Computed values

Fm-3m ZrO2(111) on Pnma Sn2S3(001); r2SCAN+rVV10; work of separation (WoS) 0.38 J/m2; shortest interatomic distance across the interface 2.40 Å; interfacial dipole energy -0.49 eV
cubic RuSi(110) grown on cubic GaP(110); r2SCAN+rVV10; work of separation (WoS) 1.89 J/m2; shortest interatomic distance across the interface 2.29 Å; interfacial dipole energy 0.75 eV
monoclinic Ga2Se3(010) grown on cubic HgF2(110); r2SCAN+rVV10; work of separation (WoS) 1.39 J/m2; shortest interatomic distance across the interface 1.83 Å; interfacial dipole energy -0.208 eV
trigonal SrMg2Sb2(0001) grown on tetragonal BaS3(100); r2SCAN+rVV10; work of separation (WoS) 0.877 J/m2; shortest interatomic distance across the interface 2.44 Å; interfacial dipole energy -0.497 eV